Computed values

crystal, space group, theory, result
tetragonal BePt2, #123, DFT (r2SCAN), unit-cell volume (6 atoms) 75.90 Å³
rhombohedral Hg2Cd2MgTe5, #160, DFT (PBEsol), "conventional cell volume (hexagonal axes, 30 atoms) 1024 Å³"
Ca8Ge, Fm-3m, DFT (PBE), unit cell volume (36 atoms) 1471 Å³; volume per atom 40.85 Å³
Th3PaO8, P4/mmm, DFT (r2SCAN), unit cell volume 173.2 Å³; number of formula units Z 1; volume per atom 14.43 Å³
CaMg2Ag3, P4/mmm, HSE12, conventional cell volume (6 atoms) 125.6 Å³
Ba3Sc4O9, R-3m, DFT (r2SCAN), conventional cell volume (hexagonal axes) 691.2 Å³; number of atoms in the cell 48
ReWZr2S8, P3m1, r2SCAN+D3(BJ), cell volume (Z = 1) 240.9 Å³
Sc3Nb2WC6, C2/m, DFT (r2SCAN), cell volume (24 atoms) 276.5 Å³
Mg3Co2Cu, Cmmm, vdW-DF-cx, volume of the unit cell (Z = 2) 169.1 Å³
tetragonal Mn2Mg2P2O, #139, r2SCAN+rVV10, unit cell volume 214.3 Å³; number of atoms in the cell 14
orthorhombic Ga2CaSiP2N2, #42, DFT (r2SCAN), unit cell volume (Z = 4) 514.7 Å³
Ni2In-type calcium hydride, -, DFT (PBEsol), volume of the unit cell (6 atoms) 64.27 Å³; volume per atom 10.71 Å³
trigonal HfCu2P2, #164, PET-OMAD-S (machine-learned potential), unit cell volume 74.30 Å³; number of atoms in the cell 5; volume per atom 14.86 Å³
trigonal W2HfCN2, #156, DFT (r2SCAN), volume of the conventional unit cell (6 atoms) 64.74 Å³; volume per atom 10.79 Å³
HfSn3S7Se, P3m1, PET-MAD-S 1.6+D3(BJ) (machine-learned potential), cell volume V (12 atoms) 279.1 Å³; volume per atom 23.26 Å³
monoclinic Li6SiMoO8, #6, PET-OMAD-S (machine-learned potential), unit cell volume (Z = 1) 168.1 Å³
Al3PSe3, Cmc21, DFT (r2SCAN), volume of the conventional unit cell (Z = 4) 659.4 Å³
cubic vacancy-ordered double perovskite rubidium hexaiodostannate, -, DFT (PBE), unit cell volume (Z = 4) 1674 Å³
tetragonal AlRu4Nb3, #139, HISS, conventional cell volume (Z = 2) 236.9 Å³
rhombohedral Mn4NaO8, #166, PET-OMat-S (machine-learned potential), "cell volume (hexagonal axes, 39 atoms) 519.1 Å³; volume per atom 13.31 Å³"
orthorhombic Mn2BiO5, #55, PBE+D3, unit-cell volume 369.6 Å³; number of atoms in the cell 32
CdSiP2, I-42d, r2SCAN0, volume of the unit cell (Z = 4) 336.3 Å³
tetragonal AlCaSr, #129, DFT (PBEsol), unit cell volume 206.9 Å³; number of formula units Z 2
monoclinic In4SeS3, #8, r2SCAN+rVV10+SOC, cell volume V 436.2 Å³; number of formula units Z 2
Ta2V4N3, C2/m, DFT (r2SCAN), unit cell volume (18 atoms) 204.9 Å³
Ba2Au4InBi3, P-4m2, r2SCAN+rVV10, volume of the conventional unit cell (Z = 1) 278.4 Å³; volume per atom 27.84 Å³
orthorhombic GaZr3N, #63, DFT (r2SCAN), conventional cell volume (Z = 4) 343.3 Å³; volume per atom 17.16 Å³
monoclinic Li3GdB2O6, #14, DFT (r2SCAN), unit-cell volume (48 atoms) 501.1 Å³
NaNbO3, R3m, DFT (PBEsol), "unit cell volume (hexagonal axes, Z = 3) 185.2 Å³"
SnPtS2Se2, P2/m, PBE+D3(BJ), volume of the conventional unit cell 129.7 Å³; number of formula units Z 1
tetragonal CuMgPCl, #123, PBE+D3, cell volume V (4 atoms) 70.46 Å³; volume per atom 17.61 Å³
orthorhombic VZr2B4, #71, DFT (PBEsol), volume of the unit cell 151.0 Å³; number of formula units Z 2